Simulation summary

Within rev-vdW-DF2, 3R graphite (C) (-1.6% (0001) biaxial strain) is found to have a wavenumber of the lowest-lying optical phonon at the Brillouin zone centre (negative if imaginary) of 848.3 cm-1.
Within PBEsol, GeC (No. 166) (-1% (0001) biaxial strain) is found to have a wavenumber of the lowest-lying optical phonon at the Brillouin zone centre (negative if imaginary) of 130.7 cm-1, an average κL at 300 K of 152.8 W/m·K, a phonon thermal conductivity κph in the plane normal to c at 300 K of 163.5 W/m·K, a lattice thermal conductivity parallel to c (300 K) of 131.5 W/m·K and a mean phonon thermal conductivity κph at 300 K, excluding phonon-isotope scattering of 230.9 W/m·K.
Zr2Se (No. 194) was studied in PBEsol, where its wavenumber of the lowest-lying optical phonon at the Brillouin zone centre (negative if imaginary) equals 78.58 cm-1.
Within MACE-MPA-0 (machine-learned potential), AgCu3Al4 (No. 65) is found to have a wavenumber of the lowest-lying optical phonon at the Brillouin zone centre (negative if imaginary) of 41.34 cm-1.
D022 TaAl3 was studied in PBEsol, where its wavenumber of the lowest-lying optical phonon at the Brillouin zone centre (negative if imaginary) equals 162.8 cm-1.
NiAs-type MgS was studied in r2SCAN, where its wavenumber of the lowest-lying optical phonon at the Brillouin zone centre (negative if imaginary) equals 168.7 cm-1, its average κL at 300 K equals 9.672 W/m·K, its phonon thermal conductivity κph in the plane normal to c at 300 K equals 9.216 W/m·K, its lattice thermal conductivity parallel to c (300 K) equals 10.58 W/m·K and its mean phonon thermal conductivity κph at 300 K, excluding phonon-isotope scattering equals 10.17 W/m·K.
Within r2SCAN, LaCu2BiO2Se2 (No. 99) (+1.5% (100) biaxial strain) is found to have a wavenumber of the lowest-lying optical phonon at the Brillouin zone centre (negative if imaginary) of 30.64 cm-1.
Within MACE-MPA-0 (machine-learned potential), Ga2AsSb (P3m1) is found to have a wavenumber of the lowest-lying optical phonon at the Brillouin zone centre (negative if imaginary) of 38.34 cm-1.
TaTiFe4 (F-43m) was studied in r2SCAN (remark: doubtful), where its wavenumber of the lowest-lying optical phonon at the Brillouin zone centre (negative if imaginary) equals 136.5 cm-1.
CrTiCoSi (No. 216) was studied in PBEsol, where its wavenumber of the lowest-lying optical phonon at the Brillouin zone centre (negative if imaginary) equals 246.9 cm-1.
TiMo2Al9 (Fmmm) was studied in HISS, where its wavenumber of the lowest-lying optical phonon at the Brillouin zone centre (negative if imaginary) equals 131.6 cm-1.
Ba3In2O6 (I4/mmm) was studied in r2SCAN, where its wavenumber of the lowest-lying optical phonon at the Brillouin zone centre (negative if imaginary) equals 59.92 cm-1.